DFT results

We ran r²SCAN on Ba₃Ta₄O₁₂ (Im3̄m, #229) and found that its unit cell volume (Z = 2) is 529.3 Å³.
When HfTi2InB (P4/mmm) is calculated with PET-OMat-S (machine-learned potential), the unit cell volume (Z = 1) is 86.93 Å³.
When ordered RbTa₀.₇₅Nb₀.₂₅O₃ (Im3̄m, #229) is calculated with vdW-DF2, the unit cell volume (40 atoms) is 562.5 Å³.
When Ca₂YLu₃O₈ (Cm, #8) is calculated with MACE-MPA-0 (machine-learned potential), the unit cell volume (Z = 2) is 382.8 Å³.